| Formula | Symmetry | Theory | Pugh's ratio B/G | P-wave velocity VP [km s⁻¹] | Shear sound velocity [km s⁻¹] | Average sound speed v_avg [km s⁻¹] | θ_Debye [K] | Minimum lattice thermal conductivity κ_min [W/(m·K)] |
|---|---|---|---|---|---|---|---|---|
| BaMo₂O₄(PO₄)₂ | P2₁/c | r2SCAN | 1.64 | 5.19 | 3.01 | 3.34 | 418 | 1.1 |